DFT results

vdW-DF3-opt2 predicts that ZrPb2S5Se (space group P3m1) (remark: doubtful: the gap is so narrow that the bands may be crossed or inverted) has a computed smallest direct gap of 0.417 eV. r²SCAN gives MgIn<sub>6</sub>Sn<sub>5</sub> (space group #65) an interband part of Im ε(ω) at a photon energy of 0.5 eV of 201, an interband part of Im ε(ω) at a photon energy of 0.75 eV of 108, an interband part of Im ε(ω) at a photon energy of 1 eV of 67, an interband part of Im ε(ω) at a photon energy of 1.25 eV of 47, an interband part of Im ε(ω) at a photon energy of 1.5 eV of 38 and an interband part of Im ε(ω) at a photon energy of 2 eV of 19. r²SCAN+rVV10 gives CaCd(OH)<sub>2</sub>Cl<sub>2</sub> (space group #156) a slope of E<sub>g</sub> versus pressure of 81.1 meV/GPa, a computed volume deformation potential of the band gap a<sub>V</sub> of -3.91 eV, a computed direct-gap volume deformation potential a<sub>V</sub> of -4.02 eV and a hydrostatic bulk modulus of 48.2 GPa. r²SCAN predicts that Ca<sub>2</sub>AgIrO<sub>6</sub> (space group #1) has a ⟨q<sub>Bader</sub>⟩(Ag) of 0.98 e, a ⟨q<sub>Bader</sub>⟩(Ca) of 1.61 e, a ⟨q<sub>Bader</sub>⟩(Ir) of 2.26 e and a ⟨q<sub>Bader</sub>⟩(O) of -1.08 e. r²SCAN gives a (10-12) slab of PrAgPb (space group #186) (outermost layer Ag, subsurface Pb and 2 Pr) an electron work function of 3.52 eV. r²SCAN+rVV10 predicts that gadolinium oxybromide (space group #129) has an average QTAIM atomic volume of Gd of 15.6 Å3, an average QTAIM atomic volume of O of 12.1 Å3 and an average QTAIM atomic volume of Br of 33.4 Å3. r²SCAN gives K<sub>2</sub>SnCl<sub>4</sub>·H<sub>2</sub>O (space group #62) an optical permittivity ε<sub>opt</sub> of 2.90, an ionic permittivity of 7.05, a refractive index n of 1.70, a birefringence Δn of 0.089, a reflectance R (hν < E<sub>g</sub>) of 0.068 and an α<sub>el</sub> of 21.1 Å³ per formula unit. HSE06 + spin-orbit coupling predicts that electron carriers in CsSb<sub>2</sub>F<sub>7</sub> (space group #15) has a (S²σ/τ)_max at T = 300 K of 5.5 ×10¹⁰ W/(m K² s), a (S²σ/τ)_max at T = 600 K of 11 ×10¹⁰ W/(m K² s) and a (S²σ/τ)_max at T = 900 K of 15 ×10¹⁰ W/(m K² s). r²SCAN+U+rVV10 gives Cs<sub>3</sub>NaV<sub>2</sub>Br<sub>9</sub> (space group #12) a magnetic moment per atom of 0.00 μB per atom. HSE predicts that Ru<sub>6</sub>Cu<sub>2</sub>IrCo<sub>6</sub> (space group #8) (uniaxially strained by -1.6% along [001]) (remark: not the ground state) has a density of states within about 0.4 eV of the Fermi energy of 0.486 states/eV per atom, a degree of spin polarisation around E<sub>F</sub> of -19.05 % and a largest local spin magnetic moment μ<sub>spin</sub> of 2.278 μ_B. HSE gives the interface between InAs and the GaSb(001) substrate a valence-band offset (InAs minus GaSb) of -0.42 eV and a conduction-band offset (InAs minus GaSb) of -0.88 eV. rVV10 gives WHfS<sub>2</sub>Se<sub>2</sub> (space group #160) a softest optical mode frequency at q = 0 (negative if unstable) of 20.55 cm^-1.